Simulation summary

r2SCAN+rVV10 predicts that K5H3Br2 [C2/m, No. 12] has an avg. Bader charge (K) of 0.80 e, an avg. Bader charge (H) of -0.78 e and an avg. Bader charge (Br) of -0.84 e. r2SCAN+U gives Sr2CoO3Cl [P21/m, No. 11] an avg. Bader charge (Sr) of 1.60 e, an avg. Bader charge (Co) of 1.60 e, an avg. Bader charge (O) of -1.33 e and an avg. Bader charge (Cl) of -0.82 e. r²SCAN gives Ti4C3 [R-3m] an avg. Bader charge (Ti) of 1.44 e and an avg. Bader charge (C) of -1.92 e.